Simulation summary

Crystal & Space group & Case & Method & Remark & Result \\
\hline
BAl$_{2}$PAs$_{2}$ & P3m1 & - & SCAN & - & direction-averaged hole mass m$_{h}$ (harmonic mean) 0.271 m0 \\
LiInO$_{2}$ & I4$_{1}$/amd & -1% (001) biaxial strain & DFT (PBEsol) & - & direction-averaged hole mass m$_{h}$ (harmonic mean) 0.944 m0; energy relative to the unstrained structure 1.616 meV per atom; half-trace of the in-plane stress tensor (compression negative) -2.293 GPa \\
InAl2SbAs2 & I-4m2 & - & DFT-LDA & - & direction-averaged hole mass m$_{h}$ (harmonic mean) 0.126 m0 \\
Ga$_{2}$AlAs$_{3}$ & I$\bar{4}$m2 & under uniaxial strain of +2.25% in the [100] direction, other dimensions fixed & DFT (PBE) & - & direction-averaged hole mass m$_{h}$ (harmonic mean) 0.127 m0 \\
Cd3Ga2SnO8 & Cm & +2% biaxial strain in the (100) plane, other dimensions held & PBE+D3(BJ) & doubtful: the gap is so narrow that the bands may be inverted & direction-averaged hole mass m$_{h}$ (harmonic mean) 4.250 m0 \\
ordered Ga$_{0.5}$Al$_{0.5}$N & P3m1 & +2% equibiaxial strain in (11$\bar{2}$0), other strain components zero & PBEsol+D3 & - & direction-averaged hole mass m$_{h}$ (harmonic mean) 0.538 m0 \\
tetragonal BaO$_{2}$ & - & at a pressure of 2.5 GPa & DFT (PBEsol) & - & direction-averaged hole mass m$_{h}$ (harmonic mean) 2.632 m0 \\
zinc-blende BeTe & - & -1% strain applied along the [111] axis & RPBE+D3 & - & direction-averaged hole mass m$_{h}$ (harmonic mean) 0.271 m0 \\
MgLi$_{2}$O$_{2}$ & P$\bar{3}$m1 & - & DFT-LDA & - & direction-averaged hole mass m$_{h}$ (harmonic mean) 1.228 m0 \\
Pb$_{2}$ZrSnO$_{6}$ & P4/mmm & with the lattice vectors of Pb$_{2}$TiSnO$_{6}$ & DFT (PBEsol) & - & direction-averaged hole mass m$_{h}$ (harmonic mean) 0.441 m0 \\
cristobalite-type BPO4 & I-4 & +1% biaxial strain in the (001) plane & DFT (PBEsol) & doubtful & direction-averaged hole mass m$_{h}$ (harmonic mean) 3.664 m0 \\
ordered Sn$_{0.75}$Si$_{0.25}$C & P$\bar{4}$3m & -0.8% (001) biaxial strain & DFT-LDA & - & direction-averaged hole mass m$_{h}$ (harmonic mean) 0.497 m0; energy relative to the unstrained structure 1.525 meV per atom; half-trace of the in-plane stress tensor (compression negative) -2.208 GPa \\
rock-salt CaSe & Fm$\bar{3}$m & +2.25% strain applied along the [001] axis & DFT (PBEsol) & - & direction-averaged hole mass m$_{h}$ (harmonic mean) 0.381 m0; G$_{Hill}$ 33.52 GPa; E$_{Hill}$ 81.76 GPa; energy relative to the unstrained structure 4.011 meV per atom; uniaxial stress σ (positive in tension) 2.217 GPa \\
ordered Na$_{0.25}$Li$_{1.75}$Se & P$\bar{4}$3m & - & DFT (PBEsol) & - & direction-averaged hole mass m$_{h}$ (harmonic mean) 0.614 m0; G$_{Hill}$ 22.22 GPa; E$_{Hill}$ 54.61 GPa; frequency of the highest optical mode at Γ in the computed cell 431.6 cm⁻¹; E$_{mix}$ (ref. Li$_{2}$Se and Na$_{2}$Se, both Fm$\bar{3}$m) 25.54 meV per atom; Poisson's ratio ν$_{H}$ in the Hill approximation 0.229 \\
cubic BAs & F-43m & +0.8% biaxial strain in the (111) plane & DFT (PBE) & - & direction-averaged hole mass m$_{h}$ (harmonic mean) 0.233 m0 \\
cubic BN & - & +2% equibiaxial strain in (001), other strain components zero & DFT-LDA & - & direction-averaged hole mass m$_{h}$ (harmonic mean) 0.520 m0 \\
ordered Si$_{0.5}$Ge$_{0.5}$O$_{2}$ & Cmmm & - & DFT (PBEsol) & - & direction-averaged hole mass m$_{h}$ (harmonic mean) 1.252 m0 \\
ScInGa$_{2}$O$_{6}$ & R3 & - & DFT (PBEsol) & doubtful & direction-averaged hole mass m$_{h}$ (harmonic mean) 1.843 m0 \\
sellaite (MgF$_{2}$) & - & - & DFT (PBE) & - & direction-averaged hole mass m$_{h}$ (harmonic mean) 3.140 m0 \\
Sc$_{2}$InN$_{3}$ & P$\bar{3}$m1 & - & optB88-vdW & - & direction-averaged hole mass m$_{h}$ (harmonic mean) 0.422 m0 \\
Sc3InN4 & Pm-3m & - & PBE+D2 & - & direction-averaged hole mass m$_{h}$ (harmonic mean) 0.564 m0 \\
rock-salt SrTe & Fm-3m & +1.6% biaxial strain in the (001) plane, other dimensions held & DFT (PBEsol) & - & direction-averaged hole mass m$_{h}$ (harmonic mean) 0.332 m0; energy relative to the unstrained structure 5.078 meV per atom; half-trace of the in-plane stress tensor (compression negative) 1.391 GPa \\
TiSiO$_{4}$ & Cmmm & +0.5% (001) biaxial strain & r2SCAN meta-GGA & - & direction-averaged hole mass m$_{h}$ (harmonic mean) 1.839 m0; energy relative to the unstrained structure 0.662 meV per atom; half-trace of the in-plane stress tensor (compression negative) 2.306 GPa \\
ordered Sc$_{0.25}$Ga$_{0.25}$Al$_{0.5}$N & P$\bar{4}$2m & - & DFT (PBE) & - & direction-averaged hole mass m$_{h}$ (harmonic mean) 2.710 m0 \\
MgAl$_{2}$O$_{4}$ spinel & Fd$\bar{3}$m & -2% strain applied along the [001] axis & DFT (PBEsol) & doubtful & direction-averaged hole mass m$_{h}$ (harmonic mean) 3.731 m0 \\
RbInTe2 & I4/mcm & - & WC & - & direction-averaged hole mass m$_{h}$ (harmonic mean) 0.681 m0 \\
MgZnO2 & P63mc & - & DFT (PBEsol) & - & direction-averaged hole mass m$_{h}$ (harmonic mean) 0.743 m0 \\
ordered Mg$_{0.2}$Cd$_{0.2}$Zn$_{0.6}$Se & Imm2 & - & r2SCAN meta-GGA & - & direction-averaged hole mass m$_{h}$ (harmonic mean) 0.356 m0 \\
rock-salt SrS & Fm$\bar{3}$m & -1% strain applied along the [001] axis & PW91 & - & direction-averaged hole mass m$_{h}$ (harmonic mean) 0.519 m0 \\
NaLaHfSnO$_{6}$ & I$\bar{4}$ & - & DFT (PBEsol) & doubtful & direction-averaged hole mass m$_{h}$ (harmonic mean) 1.661 m0 \\
Pb$_{2}$TiSnO$_{6}$ & Amm2 & shear strain of +2.25% between the [001] and [010] directions & MS2 & doubtful & direction-averaged hole mass m$_{h}$ (harmonic mean) 0.691 m0 \\
perovskite cesium cadmium fluoride & - & under biaxial strain of +2% in the (001) plane, other dimensions fixed & DFT (PBEsol) & doubtful & direction-averaged hole mass m$_{h}$ (harmonic mean) 0.970 m0 \\